DFT results

formula & space group & functional & result \\
\hline
Mg2HfO4 & C2/m & PBEsol+U & volume of the conventional unit cell 180.5 Å³; number of formula units Z 2; volume per atom 12.90 Å³ \\
vanadium(II) fluoride & Pmn2₁ & r2SCAN+U & unit cell volume 381.9 Å³; number of formula units Z 10 \\
YbNi₄P₂ & P4₂/mnm & DFT-PBEsol & unit cell volume (Z = 2) 172.4 Å³ \\
Sn₂CGe & Pmn2₁ & DFT-PBEsol & unit cell volume 171.0 Å³; number of formula units Z 2 \\
hexagonal diamond (carbon) & - & DFT-HSE06 & unit cell volume (4 atoms) 22.38 Å³ \\
TaBeB & P6̄m2 & DFT-r2SCAN & volume of the conventional unit cell 29.61 Å³; number of formula units Z 1 \\
Na₂Au₃Pb & R3̄m & DFT-r2SCAN & unit cell volume (hexagonal axes) 403.9 Å³; number of formula units Z 3; volume per atom 22.44 Å³ \\
NbMo₅ & P2/m & DFT-HSE06 & unit cell volume (6 atoms) 94.50 Å³; volume per atom 15.75 Å³ \\
SrInO₆I & P312 & DFT-HSE06 & unit cell volume 133.2 Å³; number of formula units Z 1 \\
WMo₃S₄Se₄ & P3m1 & MACE-MPA-0+D3(BJ) (machine-learned potential) & volume of the conventional unit cell 228.1 Å³; number of atoms in the cell 12; volume per atom 19.01 Å³ \\
ScGaAl₂N₄ & P4/mmm & DFT-r2SCAN & unit cell volume 75.77 Å³; number of formula units Z 1 \\
sodium hexafluorotantalate & Fm3̄m & DFT-PBEsol & unit cell volume (32 atoms) 592.7 Å³ \\
Cs₂LiSbCl₆ & Fm3̄m & r2SCAN+rVV10 & cell volume V (Z = 4) 1130 Å³ \\
Ba₂Cu₂PaSe₅ & C2/m & r2SCAN+rVV10 & conventional cell volume (Z = 2) 519.8 Å³; volume per atom 25.99 Å³ \\
Al₂AsP & Imm2 & PET-OMAD-S (machine-learned potential) & unit cell volume 137.4 Å³; number of formula units Z 2 \\
Ta6AlGa & Pm-3 & BEEF-vdW & cell volume V (8 atoms) 140.7 Å³ \\
TaNiAl₂ & I4̄m2 & DFT-PBE & unit cell volume (Z = 2) 118.4 Å³ \\
chromium(III) fluoride & R3̄c & r2SCANh & cell volume V (hexagonal axes) 280.3 Å³; number of atoms in the cell 24; volume per atom 11.68 Å³ \\
TbOsPO & P4/nmm & DFT-r2SCAN & cell volume (Z = 2) 126.1 Å³ \\
β-sodium gallate & - & DFT-PBEsol & unit cell volume 211.1 Å³; number of atoms in the cell 16 \\
CaAg2Se2 & P-3m1 & SCAN+rVV10 & volume of the conventional unit cell (Z = 1) 113.7 Å³ \\
Th₂SnC₂ & C2/c & DFT-r2SCAN & unit-cell volume (Z = 4) 442.4 Å³ \\
AlBP₂ & Pmn2₁ & DFT-PBEsol & cell volume V 124.2 Å³; number of atoms in the cell 8 \\
BaLu₂O₄ & Pnma & DFT-r2SCAN & volume of the unit cell 415.2 Å³; number of atoms in the cell 28; volume per atom 14.83 Å³ \\
Ag₂HgPbS₂Te₂ & Fmm2 & DFT-r2SCAN & conventional cell volume 956.4 Å³; number of atoms in the cell 32; volume per atom 29.89 Å³ \\
Zr₃AlO & Cmcm & DFT-PBEsol & unit cell volume 336.9 Å³; number of atoms in the cell 20 \\
Y₂InGaS₆ & P6̄m2 & MACE-MPA-0 (machine-learned potential) & cell volume 240.8 Å³; number of atoms in the cell 10 \\
PdTe & R-3m & vdW-DF-cx & cell volume (hexagonal axes) 267.5 Å³; number of formula units Z 6 \\
ScGaN2 & P4/nmm & DFT-r2SCAN & unit-cell volume (8 atoms) 84.41 Å³ \\
CuAl₂Te₃I & Cm & r2SCAN+rVV10 & conventional cell volume (Z = 2) 427.6 Å³ \\
Pt2Al3 & P63/mmc & DFT-r2SCAN & unit cell volume 170.4 Å³; number of atoms in the cell 10; volume per atom 17.04 Å³ \\
Mg₂ZnGa₄ & I4/mmm & DFT-r2SCAN & unit cell volume 511.3 Å³; number of atoms in the cell 28 \\